First-principles data

| Crystal | Space group | Method | Remark | Result |
|---|---|---|---|---|
| Pb2Sn2Te2SSe | Cm | HSE | - | unit cell volume 490.9 Å³; number of atoms in the cell 16; volume per atom 30.68 Å³ |
| CsCl-type CuZr | - | GGA-PBE | - | unit cell volume (Z = 1) 35.03 Å³; volume per atom 17.51 Å³ |
| WMo2N3 | P63/mmc | r²SCAN | - | unit cell volume (Z = 2) 120.6 Å³; volume per atom 10.05 Å³ |
| Ga5AlAs6 | Pmm2 | GGA-PBEsol | - | unit cell volume 273.0 Å³; number of formula units Z 1 |
| In2AlAs2N | Imm2 | r²SCAN | - | unit cell volume 254.3 Å³; number of atoms in the cell 12 |
| GaS | R3m | PET-OMAD-S+D3(BJ) (machine-learned potential) | - | unit cell volume (hexagonal axes, 12 atoms) 241.9 Å³ |
| Na3GeTaSi3O12 | Ia-3 | HSE | - | unit cell volume 1698 Å³; number of formula units Z 8; volume per atom 10.61 Å³ |
| Li2CoH7 | Fmm2 | r²SCAN | - | unit cell volume 273.2 Å³; number of formula units Z 4; volume per atom 6.830 Å³ |
| rock-salt ZrB | - | DFT-LDA | - | unit cell volume 113.1 Å³; number of atoms in the cell 8 |
| Ni4Ga3Ge | P4/mmm | GGA-PBEsol | - | unit cell volume (8 atoms) 96.10 Å³; volume per atom 12.01 Å³ |
| In2GaAlAs4 | R3m | r2SCAN+rVV10 | - | unit cell volume (hexagonal axes) 607.2 Å³; number of formula units Z 3 |
| PdS | P42/mmc | r²SCAN | - | unit cell volume (4 atoms) 75.36 Å³ |
| ZrGa5 | Cmmm | r²SCAN | - | unit cell volume 207.7 Å³; number of atoms in the cell 12 |
| Ca2Pt2In3Ga | Cm | r²SCAN | - | unit cell volume 348.2 Å³; number of atoms in the cell 16; volume per atom 21.76 Å³ |
| Sc6GaTe2 | P-62m | r²SCAN | - | unit cell volume (Z = 1) 202.9 Å³; volume per atom 22.54 Å³ |
| Sc6MnTeSe | P-62m | GGA-PBEsol | - | unit cell volume 360.5 Å³; number of formula units Z 2; volume per atom 20.03 Å³ |
| Ta4GaC3 | P63/mmc | r²SCAN | - | unit cell volume 202.9 Å³; number of atoms in the cell 16 |
| SiO2 | P6222 | PBE+D3 | - | unit cell volume (Z = 3) 126.8 Å³ |
| Hg3ZnTe4 | Amm2 | DFT-LDA | - | unit cell volume (16 atoms) 515.8 Å³ |
| Ta2MnB2 | P4/mbm | r²SCAN | - | unit cell volume 112.0 Å³; number of formula units Z 2 |
| LuPt | Pm-3m | GGA-PBE | - | unit cell volume (Z = 1) 40.42 Å³ |
| MgGeAs2 | R-3m | PET-OMat-S (machine-learned potential) | - | unit cell volume (hexagonal axes) 246.0 Å³; number of atoms in the cell 12; volume per atom 20.50 Å³ |
| SrCa2In2Ge | Cmcm | r²SCAN | - | unit cell volume 730.3 Å³; number of atoms in the cell 24 |
| K3Na3N2O8 | Pbcn | r²SCAN | - | unit cell volume 810.9 Å³; number of atoms in the cell 64 |
| Eu2BiSb2 | Immm | MACE-MPA-0 (machine-learned potential) | - | unit cell volume 320.4 Å³; number of formula units Z 2; volume per atom 32.04 Å³ |
| SbI3Cl8 | P-1 | PBE+D3(BJ) | - | unit cell volume 382.7 Å³; number of formula units Z 1 |
| NaNpOsO6 | P-31c | r²SCAN | - | unit cell volume (18 atoms) 248.0 Å³; volume per atom 13.78 Å³ |
| Nb8Mn | I4/mmm | GGA-PBEsol | - | unit cell volume 300.3 Å³; number of atoms in the cell 18 |
| ZrPtPdAu | Pmmm | HSE | doubtful: it relaxed to a cell whose proportions differ from the given one's by over 8% | unit cell volume 67.39 Å³; number of atoms in the cell 4 |
| LaIrI | P4/nmm | r2SCAN+rVV10 | - | unit cell volume 176.0 Å³; number of atoms in the cell 6 |
| FrRbAg2Te2 | P-3m1 | HISS | - | unit cell volume (Z = 1) 221.9 Å³ |
| Hf4Ga2C3 | P-3m1 | r²SCAN | - | unit cell volume 134.6 Å³; number of atoms in the cell 9; volume per atom 14.96 Å³ |